Calculated properties

Crystal & Symmetry & Case & Functional & Result \\
\hline
Co4 In1 Ni1 Se8 & F$\bar{4}$3m & - & PBEsol+DMFT & max. long-lived d moment (PM state) 0.285 μB; largest instantaneous d-shell moment m$_{inst}$ 1.317 μB; quasiparticle mass enhancement 1/Z 1.380 \\
Se1 Ti1 & P6$_3$/mmc & +0.5% uniaxial strain along [0001] & PBEsol+DMFT & max. long-lived d moment (PM state) 0.176 μB; largest instantaneous d-shell moment m$_{inst}$ 1.650 μB; quasiparticle mass enhancement 1/Z 1.286 \\
Au4 Ru1 Sc5 & P4/mmm & - & PBEsol+DMFT & max. long-lived d moment (PM state) 0.052 μB; largest instantaneous d-shell moment m$_{inst}$ 1.437 μB; quasiparticle mass enhancement 1/Z 1.008 \\
Cr1 Ru3 & P$\bar{6}$m2 & - & PBEsol+DMFT & max. long-lived d moment (PM state) 0.487 μB; largest instantaneous d-shell moment m$_{inst}$ 2.140 μB \\
Nb3 Te1 & Pm$\bar{3}$n & - & PBEsol+DMFT & max. long-lived d moment (PM state) 0.061 μB; largest instantaneous d-shell moment m$_{inst}$ 1.736 μB \\
In2 Mg1 Ni1 Rh4 & P4/mmm & neutral Rh on the Ni site (RhNi), 32-atom cell & PBEsol+DMFT & max. long-lived d moment (PM state) 0.789 μB; largest instantaneous d-shell moment m$_{inst}$ 1.314 μB \\